GGA-PBE predicts that NiTi<sub>2</sub>CN<sub>2</sub> [P3m1] has a cell volume (6 atoms) of 62.70 Å³ and a volume per atom of 10.45 Å³.
r²SCAN+rVV10 gives HfSiSe (hafnium silicon selenide) [P4/nmm] a volume of the conventional unit cell (6 atoms) of 108.5 Å³.
r²SCAN predicts that CaPt2Al2 [I4/mmm] has a unit-cell volume (Z = 2) of 187.1 Å³.
HSE predicts that Mo<sub>2</sub>TiSi<sub>6</sub> [C222] has a volume of the unit cell (Z = 2) of 241.1 Å³.